1. NaSbS2 (sodium antimony disulfide) (space group P4/mmm): SevenNet-0 (machine-learned potential) volume of the unit cell 87.04 Å³, number of formula units Z 1
2. YSc2InN (space group P4/mmm): DFT (LDA) volume of the unit cell 90.61 Å³, number of atoms in the cell 5
3. Hf3TaSe7Te (space group P3m1): r²SCAN+rVV10 volume of the unit cell (12 atoms) 301.3 Å³
4. In4Al3PAs6 (space group R3m): TM volume of the unit cell (hexagonal axes, 42 atoms) 1059 Å³, volume per atom 25.22 Å³
5. La8Ir24Al15Si (space group Cmm2): DFT (r2SCAN) volume of the unit cell (96 atoms) 1676 Å³, volume per atom 17.46 Å³
6. fluorite-type tin dioxide (space group Fm-3m): LDA+U volume of the unit cell 126.9 Å³, number of formula units Z 4
7. CoSeCl (space group C2/m): r²SCAN+rVV10 volume of the unit cell 226.1 Å³, number of formula units Z 4
8. CaLaInAl (space group F-43m): DFT (r2SCAN) volume of the unit cell (Z = 4) 453.1 Å³
9. BiTaO4 (space group C2): hybrid DFT (HSE06) volume of the unit cell 184.3 Å³, number of atoms in the cell 12
10. LaPaF8 (space group P422): DFT (r2SCAN) volume of the unit cell 144.8 Å³, number of formula units Z 1, volume per atom 14.48 Å³
11. Ca3CoC4 (space group C2/m): DFT (LDA) volume of the unit cell 230.0 Å³, number of atoms in the cell 16, volume per atom 14.38 Å³
12. HfTaN (space group P3m1): DFT (r2SCAN) volume of the unit cell 42.78 Å³, number of formula units Z 1